V3W3Ge2 (vanadium tungsten germanide) (space group R32) / DFT-r2SCAN / mean Bader basin volume (V) 10.2 Å³ / mean Bader basin volume (W) 17.1 Å³ / mean Bader basin volume (Ge) 15.9 Å³
SrPd2Ge2 (strontium palladium germanide) (space group P4/nmm) / DFT-r2SCAN / mean Bader basin volume (Sr) 18.1 Å³ / mean Bader basin volume (Pd) 21.4 Å³ / mean Bader basin volume (Ge) 19.0 Å³
YICl2 (space group C2/m) / r2SCAN+rVV10 / mean Bader basin volume (Y) 14.5 Å³ / mean Bader basin volume (I) 52.2 Å³ / mean Bader basin volume (Cl) 34.1 Å³
Cs2CuVSe4 (cesium copper vanadium selenide) (space group Fddd) / r2SCAN+rVV10 / mean Bader basin volume (Cs) 38.0 Å³ / mean Bader basin volume (Cu) 14.6 Å³ / mean Bader basin volume (V) 10.6 Å³ / mean Bader basin volume (Se) 37.6 Å³
HfCrB2 (hafnium chromium boride) (space group Amm2) / DFT-r2SCAN / mean Bader basin volume (Hf) 12.0 Å³ / mean Bader basin volume (Cr) 10.9 Å³ / mean Bader basin volume (B) 9.5 Å³
YCoSn2 intermetallic (space group Immm) / DFT-r2SCAN / mean Bader basin volume (Y) 16.8 Å³ / mean Bader basin volume (Co) 17.1 Å³ / mean Bader basin volume (Sn) 25.8 Å³
C13H17ClN4O (space group P-1) / r2SCAN+rVV10 / mean Bader basin volume (C) 9.3 Å³ / mean Bader basin volume (H) 6.1 Å³ / mean Bader basin volume (O) 17.5 Å³ / mean Bader basin volume (N) 14.1 Å³ / mean Bader basin volume (Cl) 36.7 Å³
C10H16O2 (space group Cc) / r2SCAN+rVV10 / mean Bader basin volume (C) 7.7 Å³ / mean Bader basin volume (H) 6.2 Å³ / mean Bader basin volume (O) 16.3 Å³
ZnBeSe2 (zinc beryllium selenide) (space group Pna21) / DFT-r2SCAN / mean Bader basin volume (Zn) 14.2 Å³ / mean Bader basin volume (Be) 2.4 Å³ / mean Bader basin volume (Se) 31.3 Å³
RbCeGeS4 (space group P21/m) / r2SCAN+rVV10 / mean Bader basin volume (Rb) 28.0 Å³ / mean Bader basin volume (Ce) 20.4 Å³ / mean Bader basin volume (Ge) 12.1 Å³ / mean Bader basin volume (S) 31.6 Å³
La2Co2Ge2N (space group C2/m) / DFT-r2SCAN / mean Bader basin volume (La) 21.4 Å³ / mean Bader basin volume (Co) 13.7 Å³ / mean Bader basin volume (Ge) 22.4 Å³ / mean Bader basin volume (N) 12.2 Å³
Sc3Ir2CuAl3 intermetallic (space group P-62m) / DFT-r2SCAN / mean Bader basin volume (Sc) 10.6 Å³ / mean Bader basin volume (Ir) 31.4 Å³ / mean Bader basin volume (Cu) 25.9 Å³ / mean Bader basin volume (Al) 10.1 Å³